Calculated properties

Compound	Symmetry	Functional	Remark	Result
spinel zinc chromite	-	r2SCAN+U	-	cell volume 577.9 Å³; number of atoms in the cell 56
In4SbAs3	P-43m	PET-OMat-S+D3(BJ) (machine-learned potential)	-	cell volume 241.5 Å³; number of formula units Z 1
Cd4HfSnO8	P2/m	MACE-MPA-0 (machine-learned potential)	-	cell volume 186.1 Å³; number of formula units Z 1
ordered ZnTe0.25Se0.75	P-43m	PET-OMat-S (machine-learned potential)	-	cell volume (8 atoms) 200.7 Å³
face-centered cubic ruthenium	-	PBE	-	cell volume (4 atoms) 55.59 Å³; volume per atom 13.90 Å³
Ga(OH)2F	P2_1/c	vdW-DF3-opt2	-	cell volume 216.5 Å³; number of formula units Z 4
YCu2Si	Cmcm	r²SCAN	-	cell volume (Z = 40) 2696 Å³; volume per atom 16.85 Å³
UTi7N8	Fm-3m	r²SCAN	-	cell volume 648.3 Å³; number of atoms in the cell 64; volume per atom 10.13 Å³
Sc5SbS4	Immm	r²SCAN	-	cell volume (20 atoms) 385.0 Å³
MgBeSi2P4	I-4	PET-OMat-S (machine-learned potential)	-	cell volume 303.9 Å³; number of atoms in the cell 16
Au3IrOF4	P-1	r²SCAN	-	cell volume 315.7 Å³; number of atoms in the cell 18
zinc-blende ZnS	F-43m	PW91	-	cell volume (8 atoms) 161.4 Å³; volume per atom 20.17 Å³
Ca2HgZn3O6	P3m1	MACE-MPA-0 (machine-learned potential)	-	cell volume 182.9 Å³; number of formula units Z 1; volume per atom 15.25 Å³
Zr3MoSe6	R-3	PBEsol	-	cell volume (hexagonal axes, 30 atoms) 638.3 Å³; volume per atom 21.28 Å³
NiPtO4	P2/m	r2SCAN+rVV10	-	cell volume (6 atoms) 63.56 Å³
Fe4CoNi15	P4/mmm	MEAM (force field)	-	cell volume (Z = 1) 223.6 Å³
Si5C3Ge2	Imm2	OFR2	doubtful: it relaxed to a cell whose proportions differ from the given one's by over 8%	cell volume 275.7 Å³; number of formula units Z 2
Mn2WO5	Pbca	r2SCAN+U	-	cell volume (64 atoms) 833.9 Å³; volume per atom 13.03 Å³
hcp rhenium	-	r2SCAN, at 300 K with vibrations	-	cell volume 29.56 Å³; number of atoms in the cell 2
MgWRh2	P4/mmm	r²SCAN	-	cell volume (4 atoms) 58.98 Å³; volume per atom 14.74 Å³
NbTaV	Imma	SevenNet-l3i5 (machine-learned potential)	-	cell volume (12 atoms) 207.1 Å³
VNbO4	P-42_1m	MACE-MPA-0 (machine-learned potential)	-	cell volume 139.9 Å³; number of atoms in the cell 12
Rb3GeTe3	C2/m	PBE	-	cell volume (28 atoms) 1221 Å³
CaZn2P2	P-3m1	BEEF-vdW	-	cell volume (5 atoms) 98.15 Å³; volume per atom 19.63 Å³